Calculated properties

We ran DFT (PBEsol) on Mo2AlN in P63/mmc, hexagonal (-1% biaxial strain in the (11-20) plane) and found that its theoretical band gap is 0.00 eV. When Au2InSbSe4 in P1 is calculated with r²SCAN+rVV10 (remark: without LO-TO splitting), the top optical phonon is 240 cm⁻¹. When Ba2AgAl3Sn4 in P-4m2, tetragonal is calculated with r2SCAN meta-GGA, the states at the Fermi level per eV per atom of its element (Ba 5d) is 0.22, the states at the Fermi level per eV per atom of its element (Ag 4d) is 0.037, the states at the Fermi level per eV per atom of its element (Al 3p) is 0.19, the states at the Fermi level per eV per atom of its element (Sn 5s) is 0.053 and the states at the Fermi level per eV per atom of its element (Sn 5p) is 0.31. When Pd5Pt2Zn2 in Cc is calculated with r2SCAN meta-GGA, the mean Bader charge (Pd) is -0.10 e, the mean Bader charge (Pt) is -0.39 e and the mean Bader charge (Zn) is 0.64 e. When TlBiS2 in R-3m is calculated with r²SCAN+rVV10, the highest phonon frequency is 249 cm-1, the mean phonon frequency is 118 cm-1, the Debye temperature of the mean phonon frequency is 226 K, the widest phonon gap is 0 cm-1, the zero point energy is 21.9 meV/atom and the isochoric specific heat at 298 K is 0.202 J/(g K). When the (100) face of HfPdCuSi2 in I-4m2, tetragonal (3.8 Å film) is calculated with HSE06 hybrid DFT, the density of states within about 0.2 eV of the Fermi level is 0.311 states/eV per atom. We ran r2SCAN meta-GGA on LiMg6ScO8 in P4/mmm, tetragonal and found that its energy above hull is 23 meV/atom, its cohesive energy is 5.43 eV/atom and its density is 3.59 g/cm³. We ran r2SCAN meta-GGA on Ti8Nb2Rh in C2/m, monoclinic and found that its field gradient Vzz (Nb) is -3.28 ×10²¹ V/m², its field gradient's asymmetry (Nb) is 0.46, its quadrupole coupling size (Nb) is 25.4 MHz, its highest NQR line (Nb) is 4.16 MHz, its field gradient Vzz (Rh) is -3.18 ×10²¹ V/m² and its field gradient's asymmetry (Rh) is 0.92. When BeCN2 in I-4m2, tetragonal is calculated with HSE06 hybrid DFT, the theoretical band gap is 5.01 eV. We ran r2SCAN meta-GGA on Ca2AgSi in Fm-3m, cubic and found that its theoretical band gap is 0.00 eV. We ran r²SCAN+rVV10 on the (001) surface of Na8Cd in I4/mmm and found that its surface energy is 0.30 J/m². We ran r²SCAN with the coupling to phonons on Pd3BH in R3c, rhombohedral and found that its Sommerfeld coefficient γ in r2SCAN is 4.09 mJ/(mol K²). When amorphous Al0.9Pr0.1O1.5 on 4H-SiC is calculated with r²SCAN with hybrid band edges (remark: a learned potential made the glass; 4f levels left out), the hole barrier is 2.968 eV. We ran r²SCAN+rVV10 on amorphous Zn19.6In11.1Si6.4Ga5.5O57.4 (remark: a learned potential made the glass; this method failed its lab check; its conductivities tend to be low) and found that its Allen-Feldman thermal conductivity (600 K) is 0.789 W/(m K). We ran r²SCAN+rVV10 on BaCuBi3 in Pmn21, orthorhombic and found that its shear modulus is 9.6 GPa, its Young's modulus is 27.0 GPa, its Poisson ratio is 0.41, its density is 9.09 g/cm³, its hydrostatic bulk modulus is 48.9 GPa and its universal anisotropy index is 1.0. We ran TASK on As3S3O2 in I4/mmm, tetragonal and found that its theoretical band gap is 0.00 eV.